First-principles data

At the rev-vdW-DF2 level, CsCuZrS3 [Cmcm] shows a formation energy of -1.38 eV/atom.